Computed values

| Crystal | Symmetry | Theory | Result |
|---|---|---|---|
| hexagonal CuFeO2 | - | r2SCAN+U | volume of the conventional unit cell 91.44 Å³; number of formula units Z 2 |
| monoclinic HfN2OSi | Cc | SevenNet-0+D3(BJ) (machine-learned potential) | volume of the conventional unit cell (Z = 4) 302.7 Å³ |